| crystal | space group | functional | result |
|---|---|---|---|
| NiCuTe2O8 | P2_1/c | HSE | maximum local magnetic moment 1.72 μ_B; magnetization 0.00 T; FM stabilisation energy against the most favourable competing order -10 meV per magnetic atom |
| RuCdPb2O6 | C2/m | r²SCAN | maximum local magnetic moment 1.18 μ_B; magnetization 0.17 T; Fermi-level spin polarization magnitude 99 %; FM stabilisation energy against the most favourable competing order 11 meV per magnetic atom |